compound	symmetry	case	functional	result
Zr4C2SSe	P-6m2	-	MACE-MPA-0 (machine-learned potential)	volume per atom 16 Å³/atom
Sc5SeS5	P-1	(010) surface, 10.9 Å film	HSE06	near-Fermi-level density of states (DOS, window half-width ≈ 0.2 eV) 0.181 states/eV per atom
Li3Au4Al	I4/mmm	-	r2SCAN	ρλ product along the least favorable axis 10.4 ×10⁻¹⁶ Ω m²
Mg14NiSn	P-6m2	-	r2SCAN	Re(ε) at 633 nm -31; imaginary dielectric function ε2(633 nm) 23
TiZr2HfN	P4/mmm	-	r2SCAN	ħω_p 2.96 eV; RMS Fermi velocity 3.24 ×10⁵ m/s; bulk resistivity × electron mean free path 18.6 ×10⁻¹⁶ Ω m²; minimum plasma frequency 2.87 eV; maximum plasma frequency 3.01 eV; best-axis ρλ 18.2 ×10⁻¹⁶ Ω m²
C7H6Cl2OS	P212121	-	r2SCAN+rVV10	electron effective mass me* along the c direction 1.8 m_0; effective electron mass in the b direction 3.8 m_0; electron effective mass along a 6.0 m_0
FeLiNa3H6	R-3m	-	r2SCAN	principal EFG component Vzz at the Na site -3.28 ×10²¹ V/m²; η of the EFG at Na 0.19; Na NQCC (absolute value) 8.24 MHz; highest zero-field quadrupole resonance frequency of the Na nuclei 4.14 MHz; principal EFG component Vzz at the Li site -0.34 ×10²¹ V/m²; η of the EFG at Li 0.00
Au3PtBa8	C222	-	r2SCAN	density of states at the Fermi level 0.73 per eV per atom